- TiFeNiAl (F-43m): r²SCAN (remark: metallic, and in good metals electrons carry most of the heat) Pugh ratio (K/G) 1.68, speed of sound (longitudinal) 6.89 km/s, shear sound velocity 3.97 km/s, average sound velocity 4.41 km/s, T_D 566 K, κ_L,min 1.5 W/mK
- Ga1 H1 Po1 (Cm, No. 8): r2SCAN+rVV10 electron effective mass m_e* along the b direction 0.17 m₀, electron effective mass along the a axis 0.22 m₀, m_e* along c 1.3 m₀
- Tl2TiF6 (P-3m1): HSE high-frequency dielectric constant 2.97, optical index n 1.72, birefringence 0.046, sub-bandgap reflectance 0.070, high-frequency polarizability α_∞ 13.7 Å³ per formula unit
- FePt2Sn4 (R-3m): r2SCAN + SOC local orbital moment on Fe for spin quantisation along the a axis 0.064 Bohr magnetons, local orbital moment on Pt for spin quantisation along the a axis 0.007 Bohr magnetons
- Li4GeO4 (Cmcm), Ge on Li's site, site 8e at 0.16 0 0: r2SCAN with HSE06 band edges (remark: further charges may be stable) zero-phonon line (ZPL) for electron capture at q = +3 3.59 eV, lattice relaxation energy for electron capture by the +3 charge state 1.33 eV, mean phonon energy ħω for electron capture at q = +3 56 meV, lower bound on the Huang–Rhys factor S for electron capture in charge state +3 23.9, classical electron capture barrier for charge state +3 0.96 eV, PL band maximum ħω_max for radiative capture of a CBM electron in charge state +3 2.26 eV
- Pt2Se3Te (C2/m), Cr substituting for Pt (next to 5 Se and 1 Te), 1 in 12: HSE12 total spin moment m_s of the cell 2.822 Bohr magnetons, maximum local spin moment 3.167 Bohr magnetons
- C₅H₁₀ErNO₈ (P2₁, No. 4): r2SCAN+rVV10 (remark: 4f levels left out) calculated band gap 5.07 eV
- Ir2 Ni1 Pt1 (P4/mmm, No. 123): HSE formation energy from the elements 0.14 eV per atom